Calculated properties

ZnSiN2 in I-42d, temperature: 300 by Boltzmann equation in the hybrid HSE06 → mean lattice thermal conductivity at 300 K by the Boltzmann equation in HSE06 53.73 W/(m K), lattice thermal conductivity in HSE06 at 300 K in the worst direction 52.2 W/(m K), ratio of the best direction's lattice thermal conductivity to the worst's at 300 K by the Boltzmann equation in HSE06 1.09, mean width of the phonons, as a share of their frequency, at 300 K by the Boltzmann equation in HSE06 0.68 %, share of the lattice thermal conductivity that is tunnelling between modes at 300 K by the Boltzmann equation in HSE06 0.35 %